DFT results

At the r2SCAN level, Hf3ZrC2Te2 in P3m1 shows a calculated band gap with spin-orbit coupling of 0.00 eV. According to r2SCAN+rVV10, Rb3Cu2Cl7 in Ccce has an elastic constant (C44) of 6.1 GPa, an elastic constant (C55) of 15.5 GPa and an elastic constant (C66) of 6.1 GPa. At the r2SCAN+SOC level, Mg3Pd4Ga2 in P-3m1 (biaxial ε∥ = -2.4%, (0001) plane) shows a volume of 15.0 Å³/atom. At the BEEF-vdW level, Ag2HgSnS3Se in Cm (+2% strain along the [010] axis, no transverse cell relaxation) shows a lowest optical phonon at the zone centre (negative if imaginary) of 19.51 cm⁻¹.